Computed values

- MnIrSn (F-43m, cubic): PBE unit cell volume 232.3 Å³, number of atoms in the cell 12
- FrNa2LiCu2P2 (C2/m, monoclinic): PET-MAD-S 1.6 (machine-learned potential) unit cell volume 398.1 Å³, number of formula units Z 2, volume per atom 24.88 Å³
- ScTi4PdBi2 (I4/mcm): PBE unit cell volume 632.3 Å³, number of atoms in the cell 32
- Ag2MgZnAs2 (P-4m2): PBEsol unit cell volume 117.7 Å³, number of formula units Z 1
- Ti4N5 (I4/m): PET-OMAD-S (machine-learned potential) unit cell volume (18 atoms) 179.0 Å³
- Sc2InS (R-3m): r2SCAN unit cell volume (hexagonal axes, 12 atoms) 250.6 Å³
- V3Ag2 (Fmmm, orthorhombic): PBEsol unit cell volume 289.9 Å³, number of formula units Z 4, volume per atom 14.49 Å³
- Ba24LaO25 (C2): r2SCAN unit cell volume 2183 Å³, number of atoms in the cell 100, volume per atom 21.83 Å³